Q: What does DFT (r2SCAN) give for hafnium triselenide (HfSe₃) (space group P2₁/m)?
A: The unit cell volume (Z = 2) is 195.9 Å³.

Task: estimate the DFT (PBEsol) result for B₄PN₃ (space group P-43m).
Answer: unit cell volume (Z = 1) 58.14 Å³

Task: estimate the DFT (r2SCAN) result for Li₂CoZnH₆ (space group P-3m1).
Answer: unit cell volume (Z = 1) 84.40 Å³

Q: What does DFT (r2SCAN) give for LaMgNi₈B₂ (space group P6/mmm)?
A: The unit cell volume is 144.8 Å³ and the number of atoms in the cell is 12.

Q: What does DFT (r2SCAN) give for SrMg3In (space group I4/mmm)?
A: The unit cell volume is 552.2 Å³ and the number of atoms in the cell is 20.

Task: estimate the rVV10 result for AuHSe (space group Aem2).
Answer: unit cell volume (12 atoms) 252.0 Å³

Task: estimate the DFT (r2SCAN) result for MnAl₂VSe₅ (space group P3m1).
Answer: unit cell volume 208.4 Å³ and number of atoms in the cell 9

Q: What does DFT (PBE) give for ZrTaSi₂ (space group Pmm2)?
A: The unit cell volume is 67.82 Å³ and the number of atoms in the cell is 4.

Q: What does hybrid DFT (HSE06) give for CaMg₁₄ZnO₁₆ (space group I4/mmm)?
A: The unit cell volume is 615.0 Å³ and the number of formula units Z is 2.

Task: estimate the DFT (r2SCAN) result for Hf₂MnIr (space group P4/mmm).
Answer: unit cell volume (4 atoms) 66.00 Å³

Task: estimate the DFT (r2SCAN) result for ScMnNiPt (space group F-43m).
Answer: unit cell volume 245.3 Å³, number of formula units Z 4 and volume per atom 15.33 Å³

Task: estimate the DFT (PBEsol) result for NaCu₃Te₂ (space group R-3m) (remark: doubtful: this method may have relaxed the cell to another structure than the given one).
Answer: unit cell volume (hexagonal axes, 18 atoms) 363.4 Å³

Task: estimate the DFT (r2SCAN) result for GdYO₂Se (space group P3m1).
Answer: unit cell volume 88.35 Å³ and number of atoms in the cell 5

Task: estimate the DFT (PBE) result for Mg2Ir5CoB2 (space group P4/mbm).
Answer: unit cell volume (20 atoms) 259.4 Å³

Task: estimate the DFT (r2SCAN) result for ZnCd₄SSe₄ (space group Imm2).
Answer: unit cell volume 535.9 Å³, number of formula units Z 2 and volume per atom 26.80 Å³

Task: estimate the MACE-MPA-0 (machine-learned potential) result for Sn₂ZnS₂Se (space group Cmc2₁).
Answer: unit cell volume 700.9 Å³ and number of atoms in the cell 24

Q: What does LAK give for beta-gallium(II) sulfide (space group P6₃/mmc)?
A: The unit cell volume (8 atoms) is 183.4 Å³.

Task: estimate the MACE-MPA-0 (machine-learned potential) result for Sr₂TiSnO₆ (space group C2/m).
Answer: unit cell volume (Z = 2) 258.4 Å³

Task: estimate the DFT (r2SCAN) result for Ni₃Ir₇ (space group C2/m).
Answer: unit cell volume (20 atoms) 266.4 Å³

Task: estimate the HISS result for LaPtInGa₂ (space group F222).
Answer: unit cell volume (Z = 4) 413.9 Å³ and volume per atom 20.70 Å³

Task: estimate the DFT (LDA) result for LuGaAl2O6 (space group R3m).
Answer: unit cell volume (hexagonal axes, Z = 3) 308.5 Å³ and volume per atom 10.28 Å³

Task: estimate the DFT (r2SCAN) result for Ca₃Cd₂Cu₂As₄ (space group P-3m1).
Answer: unit cell volume (Z = 1) 238.3 Å³

Q: What does r2SCAN+rVV10 give for MnPdTe₄ (space group C2/m)?
A: The unit cell volume is 304.4 Å³, the number of atoms in the cell is 12 and the volume per atom is 25.37 Å³.

Task: estimate the r2SCAN+rVV10 result for LiHfNSe (space group Pmmn).
Answer: unit cell volume (Z = 2) 132.8 Å³

Task: estimate the DFT (LDA) result for AgCuAl₂ (space group P4mm).
Answer: unit cell volume (Z = 1) 58.07 Å³

Task: estimate the DFT (r2SCAN) result for AuGeP₂ (space group I-42d).
Answer: unit cell volume (16 atoms) 331.5 Å³ and volume per atom 20.72 Å³

Task: estimate the Stillinger-Weber (force field) result for Zn₃S₂Se (space group I-4m2).
Answer: unit cell volume 250.8 Å³ and number of atoms in the cell 12

Q: What does DFT (r2SCAN) give for Ruddlesden-Popper Ba2SnO4 (space group I4/mmm)?
A: The unit cell volume is 230.6 Å³, the number of atoms in the cell is 14 and the volume per atom is 16.47 Å³.

Q: What does DFT (LDA) give for CaSnTe2 (space group C2/m)?
A: The unit cell volume is 244.5 Å³, the number of formula units Z is 2 and the volume per atom is 30.57 Å³.

Q: What does DFT (PBEsol) give for LaAg₅ (space group F-43m)?
A: The unit cell volume (24 atoms) is 472.6 Å³ and the volume per atom is 19.69 Å³.

Task: estimate the HSE06+D3 result for Ga2SbSeBr (space group Cmc21).
Answer: unit cell volume (20 atoms) 553.0 Å³

Q: What does SOGGA give for TiNi₅ (space group F-43m)?
A: The unit cell volume is 269.4 Å³, the number of formula units Z is 4 and the volume per atom is 11.22 Å³.